CeCoSb3 (cerium cobalt antimonide) (space group No. 57) / DFT (r2SCAN) / Ce-projected spin moment magnitude from a calculation with spin-orbit coupling 0.89 μB / Co-projected spin moment magnitude from a calculation with spin-orbit coupling 0.80 μB
Co-Ni-Pt compound Co3Ni4Pt2 (space group No. 12) / DFT (r2SCAN) / Co-projected spin moment magnitude from a calculation with spin-orbit coupling 2.04 μB / Ni-projected spin moment magnitude from a calculation with spin-orbit coupling 0.84 μB / Pt-projected spin moment magnitude from a calculation with spin-orbit coupling 0.37 μB / net spin magnetic moment including spin–orbit interaction 9.53 μB per formula unit
Rb2CoPt2S4 (rubidium cobalt platinum sulfide) (space group No. 12) / r2SCAN+rVV10 / Co-projected spin moment magnitude from a calculation with spin-orbit coupling 1.03 μB
EuIrAl4Si2 (europium iridium aluminum silicide) (space group No. 123) / DFT (r2SCAN) / Eu-projected spin moment magnitude from a calculation with spin-orbit coupling 6.74 μB
Tl2UI2Br4 (space group No. 12) / r2SCAN+U / U-projected spin moment magnitude from a calculation with spin-orbit coupling 1.83 μB / net spin magnetic moment including spin–orbit interaction 1.91 μB per formula unit
Sc-Zr-Co-Pt compound ScZrCoPt (space group No. 216) / DFT (r2SCAN) / Co-projected spin moment magnitude from a calculation with spin-orbit coupling 1.69 μB
CmSbO4 (space group No. 14) / DFT (r2SCAN) / size of the spin moment μ_S per curium atom with spin-orbit interaction included 6.18 μB
NpNi2Si2 (neptunium nickel silicide) (space group No. 139) / DFT (r2SCAN) / Np-projected spin moment magnitude from a calculation with spin-orbit coupling 3.31 μB
KY2OsO6 (potassium yttrium osmium oxide) (space group No. 14) / DFT (r2SCAN) / Os-projected spin moment magnitude from a calculation with spin-orbit coupling 1.32 μB
Rb3Pb2NiF9 (space group P-3m1) / r2SCAN+U / Ni-projected spin moment magnitude from a calculation with spin-orbit coupling 1.74 μB
Ba2UTaS6 (barium uranium tantalum sulfide) (space group No. 166) / r2SCAN+rVV10 / U-projected spin moment magnitude from a calculation with spin-orbit coupling 1.43 μB
Ta-W-Fe compound Ta2WFe (space group No. 225) / DFT (r2SCAN) / Fe-projected spin moment magnitude from a calculation with spin-orbit coupling 1.71 μB
Mn-Cu-Au compound MnCu2Au6 (space group No. 12) / DFT (r2SCAN) / Mn-projected spin moment magnitude from a calculation with spin-orbit coupling 4.19 μB
Ni2RhPt9 (space group P4/mmm) / DFT (r2SCAN) / Ni-projected spin moment magnitude from a calculation with spin-orbit coupling 1.03 μB / Rh-projected spin moment magnitude from a calculation with spin-orbit coupling 0.85 μB / Pt-projected spin moment magnitude from a calculation with spin-orbit coupling 0.27 μB / net spin magnetic moment including spin–orbit interaction 5.12 μB per formula unit
KHgRuCl6 (potassium mercury ruthenium chloride) (space group No. 149) / r2SCAN+rVV10 / Ru-projected spin moment magnitude from a calculation with spin-orbit coupling 0.71 μB
Th9PuO20 (thorium plutonium oxide) (space group No. 2) / r2SCAN+U / Pu-projected spin moment magnitude from a calculation with spin-orbit coupling 3.51 μB / net spin magnetic moment including spin–orbit interaction 3.85 μB per formula unit
CsBa2NpO5 (cesium barium neptunium oxide) (space group No. 71) / DFT (r2SCAN) / Np-projected spin moment magnitude from a calculation with spin-orbit coupling 1.71 μB
NpOF3 (space group No. 12) / r2SCAN+rVV10 / Np-projected spin moment magnitude from a calculation with spin-orbit coupling 1.48 μB / net spin magnetic moment including spin–orbit interaction 1.85 μB per formula unit
FrK2Yb(PO4)2 (space group No. 164) / DFT (r2SCAN) / Yb-projected spin moment magnitude from a calculation with spin-orbit coupling 0.85 μB / net spin magnetic moment including spin–orbit interaction 0.92 μB per formula unit
ScHfCoRu (space group P4mm) / DFT (r2SCAN) / Co-projected spin moment magnitude from a calculation with spin-orbit coupling 1.21 μB
Ac3Mn2PuN6 (space group C2/m) / DFT (r2SCAN) / Mn-projected spin moment magnitude from a calculation with spin-orbit coupling 1.99 μB / Pu-projected spin moment magnitude from a calculation with spin-orbit coupling 3.42 μB
VPd2Au (space group P4/mmm) / DFT (r2SCAN) / V-projected spin moment magnitude from a calculation with spin-orbit coupling 1.63 μB
FePtP (space group P4/nmm) / DFT (r2SCAN) / Fe-projected spin moment magnitude from a calculation with spin-orbit coupling 1.66 μB
Tl2Y2US6 (thallium yttrium uranium sulfide) (space group No. 12) / r2SCAN+rVV10 / U-projected spin moment magnitude from a calculation with spin-orbit coupling 1.76 μB
Ce2AuP3 (cerium gold phosphide) (space group No. 62) / DFT (r2SCAN) / Ce-projected spin moment magnitude from a calculation with spin-orbit coupling 0.89 μB / net spin magnetic moment including spin–orbit interaction 1.89 μB per formula unit
Na2TlPuBr6 (sodium thallium plutonium bromide) (space group No. 146) / r2SCAN+rVV10 / Pu-projected spin moment magnitude from a calculation with spin-orbit coupling 4.64 μB / net spin magnetic moment including spin–orbit interaction 4.86 μB per formula unit
TlBaNpCl6 (thallium barium neptunium chloride) (space group No. 163) / r2SCAN+U / Np-projected spin moment magnitude from a calculation with spin-orbit coupling 3.57 μB / net spin magnetic moment including spin–orbit interaction 3.88 μB per formula unit
Ca2SnMoO6 (calcium tin molybdenum oxide) (space group No. 14) / DFT (r2SCAN) / Mo-projected spin moment magnitude from a calculation with spin-orbit coupling 1.07 μB / net spin magnetic moment including spin–orbit interaction 2.00 μB per formula unit
Tl2U2TiS6 (thallium uranium titanium sulfide) (space group No. 12) / r2SCAN+rVV10 / U-projected spin moment magnitude from a calculation with spin-orbit coupling 2.01 μB / Ti-projected spin moment magnitude from a calculation with spin-orbit coupling 0.91 μB / net spin magnetic moment including spin–orbit interaction 5.76 μB per formula unit
La5CrPb3 (space group P-62m) / DFT (r2SCAN) / Cr-projected spin moment magnitude from a calculation with spin-orbit coupling 3.76 μB
FrCr5S8 (francium chromium sulfide) (space group No. 12) / DFT (r2SCAN) / Cr-projected spin moment magnitude from a calculation with spin-orbit coupling 2.73 μB
PbY2NpO8 (lead yttrium neptunium oxide) (space group No. 65) / DFT (r2SCAN) / Np-projected spin moment magnitude from a calculation with spin-orbit coupling 0.94 μB